* hexagonal MoTcP2 (P-6m2): the RPA on the bulk modulus (on r2SCAN's orbitals) random phase approximation (RPA) bulk modulus B 226 GPa
* beta1-Cu3Al (Fm-3m): the RPA on the bulk modulus (on r2SCAN's orbitals) random phase approximation (RPA) bulk modulus B 137 GPa